formula  symmetry  theory  birefringence within the layers
ILuS  Pmmn  derived from perturbation theory for the dielectric response (r²SCAN)  0.097